Simulation summary

ScNb3Se6 (P63/mcm, hexagonal) | r2SCAN | formation enthalpy -1.30 eV/atom
Rb2Po (Fm-3m, cubic) | r2SCAN+rVV10 | formation enthalpy -1.06 eV/atom
ordered Ta0.5Nb0.5V2 (F-43m, cubic) | HSE06 (remark: doubtful: it includes the strain energy of another functional's geometry) | formation enthalpy -0.13 eV/atom
KCaMnBr6 (P-31c, trigonal) | r2SCAN+U+rVV10 | formation enthalpy -1.56 eV/atom